First-principles data

Compound  Space group  Theory  Sommerfeld coefficient γ in r2SCAN [mJ/(mol K²)]
cubic SrPrIr4  F-43m  r2SCAN with the coupling to phonons  54.44
hexagonal AlZr3N2  P6_3/mmc  r2SCAN with the coupling to phonons  7.82
Na2Ta3S6  R32  r2SCAN with the coupling to phonons  12.19
orthorhombic Dy2Pd2Ga  Immm  r2SCAN with the coupling to phonons  9.37
monoclinic Pd3Se4  C2/m  r2SCAN with the coupling to phonons  9.91